Simulation summary

Np2Rb5Cl12 in P-1 by r2SCAN+U → mean Bader charge on rubidium atoms 0.88 e, mean Bader charge on neptunium atoms 2.29 e, mean Bader charge on chlorine atoms -0.75 e
Be2MgH6 in Ibam by r²SCAN → mean Bader charge on magnesium atoms 1.68 e, mean Bader charge on beryllium atoms 1.65 e, mean Bader charge on hydrogen atoms -0.83 e
C24H16Cl4Cu2FeN8 in P-1 by r2SCAN+rVV10 → mean Bader charge on copper atoms 0.66 e, mean Bader charge on iron atoms 1.41 e, mean Bader charge on carbon atoms 0.31 e, mean Bader charge on nitrogen atoms -1.37 e, mean Bader charge on hydrogen atoms 0.10 e, mean Bader charge on chlorine atoms -0.23 e
Cu3Pt3Se8 in R-3m by r²SCAN → mean Bader charge on copper atoms 0.45 e, mean Bader charge on platinum atoms 0.20 e, mean Bader charge on selenium atoms -0.25 e
Bi2Sr2Ba2Se in I4/mmm by r2SCAN+rVV10 → mean Bader charge on barium atoms 1.34 e, mean Bader charge on strontium atoms 1.39 e, mean Bader charge on bismuth atoms -1.97 e, mean Bader charge on selenium atoms -1.51 e
NiRh4Ir in Cmc21 by r²SCAN → mean Bader charge on nickel atoms 0.31 e, mean Bader charge on rhodium atoms -0.02 e, mean Bader charge on iridium atoms -0.21 e
germylpotassium (KGeH3) in P21/m by r²SCAN → mean Bader charge on potassium atoms 0.84 e, mean Bader charge on germanium atoms 0.54 e, mean Bader charge on hydrogen atoms -0.46 e
RuCoLaSi2 in I-4m2 by r²SCAN → mean Bader charge on lanthanum atoms 1.55 e, mean Bader charge on cobalt atoms -0.40 e, mean Bader charge on ruthenium atoms -1.26 e, mean Bader charge on silicon atoms 0.05 e